Calculated properties

Ac2ZnZrO6 (C2/m) by HSE06 hybrid DFT -> cell volume V 277.4 Å³, number of formula units Z 2
Ca3Pr3Mg4Pd12 (R3m) by r2SCAN meta-GGA -> cell volume V (hexagonal axes) 1368 Å³, number of atoms in the cell 66